DFT results

crystal	symmetry	functional	result
Y<sub>2</sub>CoIrAl	Imm2	r²SCAN	unit cell volume (10 atoms) 195.6 Å³
Cu<sub>2</sub>Sc<sub>2</sub>SO<sub>3</sub>	Cm	r²SCAN	unit cell volume (16 atoms) 216.9 Å³
Er	P63/mmc	MACE-MPA-0 (machine-learned potential)	unit cell volume 61.10 Å³; number of atoms in the cell 2; volume per atom 30.55 Å³
VMn<sub>2</sub>As	Fm-3m	r²SCAN	unit cell volume (Z = 4) 228.3 Å³
Sc2GaTe	Cmcm	HSE06	unit cell volume (Z = 4) 359.5 Å³
WCr	Imma	PET-OMat-S (machine-learned potential)	unit cell volume 111.7 Å³; number of formula units Z 4
Ta2NbAsO10	Pm	PBE	unit cell volume 191.0 Å³; number of formula units Z 1
Co<sub>3</sub>Ni<sub>4</sub>Cu<sub>3</sub>	P3m1	PBEsol	unit cell volume 106.6 Å³; number of atoms in the cell 10; volume per atom 10.66 Å³
Cu<sub>2</sub>InGaSe<sub>4</sub>	I-4	r²SCAN	unit cell volume (16 atoms) 402.9 Å³
Sb<sub>2</sub>TeSe<sub>2</sub>	R3m	r2SCAN+rVV10	unit cell volume (hexagonal axes, Z = 3) 436.9 Å³
Rb<sub>3</sub>KCu<sub>2</sub>P<sub>2</sub>	Pm	r2SCAN+rVV10	unit cell volume (8 atoms) 221.6 Å³
ReNi<sub>2</sub>	Cmcm	optB86b-vdW	unit cell volume (Z = 4) 142.7 Å³
C<sub>5</sub>H<sub>10</sub>N<sub>2</sub>Te<sub>2</sub>	C2/c	rVV10	unit cell volume (76 atoms) 825.2 Å³
CoPt<sub>2</sub>NiSi<sub>2</sub>	R3m	LDA	unit cell volume (hexagonal axes) 238.5 Å³; number of atoms in the cell 18
Cs<sub>2</sub>MgI<sub>3</sub>Br	Immm	r²SCAN	unit cell volume (Z = 2) 611.2 Å³
Ba<sub>4</sub>Sn<sub>2</sub>Bi<sub>5</sub>	P2/m	PET-OMat-S (machine-learned potential)	unit cell volume 429.6 Å³; number of formula units Z 1
AlIrO<sub>4</sub>	Cmmm	r²SCAN	unit cell volume 118.2 Å³; number of formula units Z 2
Tl<sub>2</sub>ZrCl<sub>4</sub>Br<sub>2</sub>	C2/m	r²SCAN	unit cell volume 547.4 Å³; number of formula units Z 2
CaCo<sub>2</sub>Se<sub>4</sub>	Fd-3m	PBEsol+U	unit cell volume 1208 Å³; number of atoms in the cell 56
Mg<sub>2</sub>CdHgS<sub>3</sub>Se	Pm	HSE06	unit cell volume 200.0 Å³; number of atoms in the cell 8; volume per atom 25.00 Å³
GeIn<sub>2</sub>S<sub>2</sub>Te<sub>2</sub>	I-4m2	r²SCAN	unit cell volume 372.7 Å³; number of atoms in the cell 14
LuN	Fm-3m	PBEsol	unit cell volume (8 atoms) 104.6 Å³
WTiSSe<sub>3</sub>	C2/m	rev-vdW-DF2	unit cell volume (24 atoms) 493.6 Å³
WV<sub>2</sub>Cr	P4mm	MACE-MPA-0 (machine-learned potential)	unit cell volume (4 atoms) 54.78 Å³
ZrHg<sub>3</sub>SnTe	P4/nmm	r²SCAN	unit cell volume (12 atoms) 314.5 Å³
TiNbN	P4/nmm	r²SCAN	unit cell volume (Z = 2) 76.57 Å³; volume per atom 12.76 Å³
HfZrO4	P-421m	r²SCAN	unit cell volume 152.5 Å³; number of atoms in the cell 12
Sc<sub>2</sub>HgSe<sub>2</sub>Te<sub>2</sub>	R3m	PBE+D3(BJ)	unit cell volume (hexagonal axes, Z = 3) 631.9 Å³
C<sub>10</sub>H<sub>10</sub>Cl<sub>6</sub>IN<sub>2</sub>P	C2/m	HSE06+D3(BJ)	unit cell volume 879.5 Å³; number of atoms in the cell 60
V<sub>5</sub>Ru	Cmmm	PBEsol	unit cell volume (Z = 2) 155.8 Å³
Hg<sub>3</sub>Ga<sub>3</sub>TeSe<sub>2</sub>I<sub>3</sub>	P31m	rVV10	unit cell volume (Z = 1) 386.5 Å³
TiTeI	P-3m1	rev-vdW-DF2	unit cell volume (6 atoms) 173.2 Å³